At the r²SCAN+rVV10 with HSE06 band edges level, P63mc InN(11-20) on Fm-3m KCl(110) shows a valence offset (film less substrate) of 2.55 eV and a conduction offset (film less substrate) of -3.36 eV.

According to r²SCAN+rVV10, amorphous Zn73Al27 oxide (remark: a learned potential made the glass) has a density of 4.70 g/cm³.